Computed values

When dimanganese nitride (Mn2N) in No. 194 (+1.2% (0001) biaxial strain) is calculated with PBEsol, the min. optical phonon freq. at Γ (imag. as negative) is 168.2 cm-1. We ran r2SCAN on RbNaMgP2O7 in No. 36 and found that its energy spacing of the two uppermost valence bands is 0.00 eV. When MnPdPtO6 in No. 163 is calculated with r2SCAN, the E_form is -0.90 eV per atom. We ran r2SCAN on VAl12 in No. 204 (remark: metallic, and in good metals electrons carry most of the heat) and found that its B/G ratio is 1.72, its longitudinal sound velocity vL is 7.40 km s⁻¹, its transverse speed of sound is 4.23 km s⁻¹, its average speed of sound is 4.70 km s⁻¹, its θ_Debye is 551 K and its minimum lattice contribution to the thermal conductivity is 1.4 W/m-K.